Simulation summary

* Zr2TiPd4Sb4 (I-42m), hole-type charge carriers: r2SCAN+SOC (remark: The undoped crystal's own electrons and holes change the coefficient by 10 μV/K or more up to 10¹⁸ per cm³ at 600 K and up to 10¹⁹ at 900 K, and the second set's often at heavier doping and lower temperature too. Those values hang on the gap, and on giving electrons and holes the same relaxation time. HSE06 gives these bands a gap of 0.79 eV) highest power factor normalised by the relaxation time at room temperature 10 ×10¹⁰ W/(m K² s), highest power factor normalised by the relaxation time at 600 K 30 ×10¹⁰ W/(m K² s), highest power factor normalised by the relaxation time at 900 K 49 ×10¹⁰ W/(m K² s)
* ZnBe3Se4 (I-42m): the Wannier-Mott model (on r2SCAN's masses and permittivity) (remark: by the Wannier-Mott model) theoretical exciton binding energy included in the optical gap 0.08 eV
* NiPS (Pca2_1): r2SCAN magnetic moment 0.00 μB/atom
* Co3MnF12 (C2/c): r2SCAN+U maximum local magnetic moment 3.24 Bohr magnetons, magnetisation μ0M 0.00 T, ferromagnetic stabilization energy relative to the lowest competing magnetic order -114 meV per magnetic atom
* Ni3Sb (P6_3/mmc), pressure: 20 GPa: MS1 electronic DOS in a window of about ±0.2 eV centered on the Fermi energy 0.641 states/eV per atom
* La3Pd2Sn3 (Cmcm): r2SCAN Sn 5s orbital occupancy per atom 1.3, barycentre of the filled part of the Sn 5s band referenced to the Fermi energy -7.32 eV, Sn 5p orbital occupancy per atom 2.8, barycentre of the filled part of the Sn 5p band referenced to the Fermi energy -2.06 eV
* BaGa2Al2 (I4/mmm): r2SCAN modulus of the gallium nuclear quadrupole coupling e²Qq/h 28.6 MHz, highest zero-field quadrupole resonance frequency of the Ga nuclei 14.3 MHz, electric field gradient Vzz at Al -0.64 ×10²¹ V/m², Al-site field-gradient asymmetry parameter 0.00, modulus of the aluminum nuclear quadrupole coupling e²Qq/h 2.27 MHz, highest zero-field quadrupole resonance frequency of the Al nuclei 0.682 MHz
* Ba2CdHfO5 (Pmma): r2SCAN modulus of elasticity in shear 52 GPa, Young modulus 137 GPa